Simulation summary

cubic Nb1 Ni3 [Pm-3n]; DFT-PBEsol; cell volume (8 atoms): 97.29 Å³
hexagonal Al1 Ga1 Gd1 [P6_3/mmc]; DFT (r2SCAN); cell volume V: 131.2 Å³; number of atoms in the cell: 6
tetragonal Li1 Pt2 Y1 [I4/mmm]; DFT-PBEsol; unit-cell volume: 136.3 Å³; number of formula units Z: 2
orthorhombic Eu1 Pt1 [Cmcm]; DFT-PBEsol; conventional cell volume (Z = 4): 184.4 Å³
orthorhombic Mn1 Pt4 Ti2 V1 [Cmmm]; DFT (r2SCAN); conventional cell volume: 239.5 Å³; number of atoms in the cell: 16
Na4AuBr3 [Cmmm]; DFT-PBEsol; cell volume (16 atoms): 417.5 Å³
BiCu3O2(SeO3)2Cl francisite; DFT (LDA); unit cell volume: 421.2 Å³; number of atoms in the cell: 30
RuSn5Pb3 [P-62m]; MACE-MPA-0 (machine-learned potential); volume of the conventional unit cell (9 atoms): 241.3 Å³; volume per atom: 26.81 Å³
NaBaP [F-43m]; PET-OMAD-S (machine-learned potential); unit cell volume (Z = 4): 382.3 Å³
hexagonal Al1 B1 N1 Sb1 [P-6m2]; vdW-DF-C09; cell volume V (Z = 1): 65.97 Å³
As1 In1; B3LYP; conventional cell volume (8 atoms): 239.5 Å³; volume per atom: 29.94 Å³
monoclinic Al1 As1 S3 [C2/m]; r2SCAN+rVV10; unit-cell volume (Z = 4): 433.8 Å³
trigonal In1 N2 Sc1 [P3m1]; SevenNet-0 (machine-learned potential); unit cell volume: 61.07 Å³; number of atoms in the cell: 4
Ca3MgSe4 [P4/mmm]; r2SCAN+rVV10; conventional cell volume (Z = 1): 196.2 Å³
orthorhombic B4 Li1 Na1 O7 [Fdd2]; DFT (r2SCAN); unit cell volume (Z = 16): 1914 Å³
rhombohedral F2 Nb1 Te1 [R-3]; r2SCAN+rVV10; cell volume V (hexagonal axes): 1585 Å³; number of formula units Z: 18
tetragonal Ag2 Hg1 S4 Sn1 [I-4]; r2SCAN+rVV10; cell volume: 389.6 Å³; number of atoms in the cell: 16
monoclinic GaAlO3 [C2/m]; DFT (LDA); conventional cell volume (Z = 4): 196.9 Å³; volume per atom: 9.846 Å³
cubic F3 Hg1 Rb1 [Pm-3m]; RPBE; volume of the unit cell: 101.2 Å³; number of atoms in the cell: 5
orthorhombic Ca1 O6 Pb1 Sn2 [Pmm2]; DFT-PBEsol; unit cell volume (10 atoms): 134.2 Å³; volume per atom: 13.42 Å³
GdRh2 [Fd-3m]; PET-OMat-S (machine-learned potential); unit-cell volume (Z = 8): 434.3 Å³; volume per atom: 18.10 Å³
TlGa2Al3As6 [P3m1]; PET-OMat-S (machine-learned potential); conventional cell volume (12 atoms): 298.5 Å³
tetragonal Ga1 In1 Se2 [P4/mmm]; DFT-PBEsol; cell volume: 89.37 Å³; number of atoms in the cell: 4; volume per atom: 22.34 Å³
Ta2Si [I4/mcm]; DFT-PBE; cell volume: 195.0 Å³; number of atoms in the cell: 12
tetragonal Co1 Cu1 Mg1 Ni1 Se4 [I-4]; r2SCAN+rVV10; volume of the conventional unit cell (16 atoms): 343.5 Å³; volume per atom: 21.47 Å³
AgNb2F12 [P-1]; r2SCAN+rVV10; cell volume (Z = 1): 205.1 Å³
rhombohedral Ir3 Te2 [R32]; SCAN; volume of the conventional unit cell (hexagonal axes, 15 atoms): 290.2 Å³
monoclinic Ga2 Se5 [C2/m]; rev-vdW-DF2; cell volume (Z = 2): 349.3 Å³
rhombohedral Al2 Be3 F12 [R-3c]; DFT (r2SCAN); volume of the conventional unit cell (hexagonal axes, 102 atoms): 1258 Å³
trigonal N1 Sc1 Zr1 [P3m1]; DFT (r2SCAN); unit cell volume: 48.86 Å³; number of atoms in the cell: 3; volume per atom: 16.29 Å³
monoclinic Al2 As3 Ga3 P2 [Cm]; DFT (r2SCAN); cell volume: 435.6 Å³; number of formula units Z: 2
tetragonal Mn1 Pd3 Pt4 [I4/mmm]; revTPSS; volume of the unit cell: 233.7 Å³; number of formula units Z: 2